Computed values

* monoclinic Sr2Pd3Si2 (space group C2/m): r²SCAN EFG tensor eigenvalue V_zz for Sr -7.57 ×10²¹ V/m², asymmetry parameter η of the Sr EFG tensor 0.55, abs(C_Q) for Sr 55.8 MHz, highest ν_NQR(Sr) 9.08 MHz, EFG tensor eigenvalue V_zz for Si -1.81 ×10²¹ V/m², asymmetry parameter η of the Si EFG tensor 0.73
* tetragonal Sc2Mg2Cu2AuZn (space group P-4m2): r²SCAN EFG tensor eigenvalue V_zz for Sc 0.80 ×10²¹ V/m², asymmetry parameter η of the Sc EFG tensor 0.98, abs(C_Q) for Sc 4.25 MHz, highest ν_NQR(Sc) 0.816 MHz, EFG tensor eigenvalue V_zz for Mg 0.16 ×10²¹ V/m², asymmetry parameter η of the Mg EFG tensor 0.98